DFT results

r2SCAN+rVV10 predicts that Rb2TbErTe4 (space group P2/m) has a unit cell volume of 291.7 Å³ and a number of atoms in the cell of 8.